DFT results

ScTlSnBr6 [P312] by PBEsol => heat of formation -1.35 eV per atom
V2CrRu3 [Cmmm] by r2SCAN => V-3d N(EF) per eV per V atom 0.89, Cr-3d N(EF) per eV per Cr atom 1.28, Ru-4d N(EF) per eV per Ru atom 0.52
La3YO [Pm-3m], under 2 GPa by MACE-MPA-0 (machine-learned potential) => lowest zone-center optical phonon frequency (negative if imaginary) 58.95 cm^-1
NbPd4Al5 [P4/mmm] by r2SCAN => position of the reflectivity dip 410 nm, reflectivity at the dip 34 %
TiFeSi2 [Fm-3m] by PET-OMat-S (machine-learned potential) => lowest zone-center optical phonon frequency (negative if imaginary) 73.25 cm^-1
norrishite (KLiMn2Si4O12) by r2SCAN+SOC => Mn orbital moment for magnetization along [301] -0.020 μ_B
CaCrAl11 [C2/m] by r2SCAN => Ca-3d N(EF) per eV per Ca atom 0.26, Cr-3d N(EF) per eV per Cr atom 0.90, Al-3p N(EF) per eV per Al atom 0.21
La4NiFe3O12 [P-1] by r2SCAN+U => elastic stiffness C45 -1.7 GPa, elastic stiffness C46 0.2 GPa, elastic stiffness C56 0.7 GPa
Cu2AsO4 [I41/amd], V_Cu (q = 0) center, periodic cell with 28 atoms by r2SCAN => DOS near EF (about ±0.4 eV) 0.221 states/eV per atom, spin polarization P close to the Fermi level -99.86 %, net magnetic moment of the simulation cell (spin only) 5 μ_B, maximum spin magnetic moment on a single atom 0.556 μ_B
a-Ni-P-Pt-Au (25 at.% P, 16 at.% Pt and 15 at.% Au, balance Ni) by r2SCAN (remark: a learned potential made the glass; this method failed its lab check) => combined electronic and vibrational thermal conductivity at 600 K 9.32 W m-1 K-1
vanadium sesquisulfide (V2S3) [R-3c] by PBEsol => V/N 15.0 Å3/atom
SrVMoO6 [P1], 300 K by r2SCAN+U => 50% quantile of the κL-weighted phonon frequency distribution 57 cm^-1, 90% quantile of the κL-weighted phonon frequency distribution 167 cm^-1
Pb2CdS2Se [Imm2], +0.75% shear strain between [001] and [100] by evGW0@r2SCAN => computed Eg (direct) 1.655 eV
wurtzite AlN [P63mc], C on N's site next to a vacancy of Al by r2SCAN (remark: C_N–v_Al(-4) may not be converged; C_N–v_Al can rearrange into a lower defect; v_Al can rearrange into a lower defect) => E_bind (positive = bound) for C_N (q = -1) + V_Al (q = -3) → (C_N–V_Al) (q = -4) -1.98 eV
Sr2CrF8 [C2/m] by r2SCAN+U => avg. Bader vol. (Sr) 16.4 Å3, avg. Bader vol. (Cr) 6.4 Å3, avg. Bader vol. (F) 15.4 Å3
SrMgPt2Al2 [P-3m1] by r2SCAN => optical dielectric constant (real part, 633 nm) -4.2, ε″(633 nm) 15
LaAg2MnCl8 [P-1] by r2SCAN+U+rVV10 => effective density of states for holes at room temperature 1.2e+20 cm⁻³, spacing between the uppermost valence band and the next one of like spin 0.02 eV, energy spacing ΔE between the α- and β-spin valence-band tops 0.06 eV
2H-tungsten disulphide [P63/mmc], V_S center, in the growth limit that most favours this defect by r2SCAN+rVV10 with HSE06 band edges => formation energy ΔEf with the Fermi level at the center of the bandgap 1.92 eV
Pa2ICl8 [C2/m] by r2SCAN+rVV10 shifted to the HSE06 gap => computed absorption onset relative to the band gap 0.02 eV, threshold energy for direct absorption of 10 per micrometer 0.86 eV, absorption coefficient at 589 nm from direct transitions 0.33 per μm, maximum theoretical PV efficiency for a 0.5-micrometer-thick absorber (direct absorption only) 12.0 %
LiCo2O4 [P2/m], at 600 K by r2SCAN+U => lattice thermal conductivity along the a axis within a single 100 nm grain 7.6 W m-1 K-1, lattice thermal conductivity along the b axis within a single 100 nm grain 10 W m-1 K-1, c-axis lattice thermal conductivity of a single 100 nm grain 1.7 W m-1 K-1
KTiF2Cl2 [P4/mmm] by PBEsol => DOS near EF (about ±0.2 eV) 0.407 states/eV per atom, spin polarization P close to the Fermi level 99.89 %, Voigt–Reuss–Hill shear modulus 25.16 GPa, Hill Young's modulus EH 64.81 GPa, elastic tensor component C11 152.9 GPa, elastic tensor component C12 15.14 GPa
tin(II) sulfide (SnS) [P4/nmm], (001)-oriented surface, slab thickness = 23.0 Å by PBEsol => surface ionization potential (IP) 4.25 eV [experimental value: SnS (Pnma): surface ionisation energy = 4.71 eV (single crystal, 300 K, XPS)]
Zr3NbAl2C2 [P3m1] by PBEsol+DMFT => computed bandgap 0.00 eV
Sr2PtGa7 [P-4m2] by r2SCAN => R at λ = 450 nm 58 %, R at λ = 550 nm 62 %, R at λ = 633 nm 59 %, R at λ = 650 nm 58 %